DFT results

beta-pyrochlore W2CsO6 by DFT-r2SCAN => hyperbolic bandwidth 0.00 eV, chroma C* 13, perceptual lightness L* 40, a* -2, yellowness (b*) -13, lowest plasma energy ħω_p over all polarisations 1.02 eV
VTa5 (Cmmm) by DFT-r2SCAN => hyperbolic bandwidth 0.00 eV, chroma C* 2, perceptual lightness L* 74.2, a* 2, yellowness (b*) 0.0, lowest plasma energy ħω_p over all polarisations 4.93 eV
Fe7Ni3 (P4/mmm) by DFT-r2SCAN => hyperbolic bandwidth 0.00 eV, chroma C* 2, perceptual lightness L* 80, a* -1, yellowness (b*) -1, lowest plasma energy ħω_p over all polarisations 5.89 eV
Hf3InO (Cmcm) by DFT-r2SCAN => hyperbolic bandwidth 0.00 eV, chroma C* 2, perceptual lightness L* 74.3, a* 0.00, yellowness (b*) -2, lowest plasma energy ħω_p over all polarisations 2.33 eV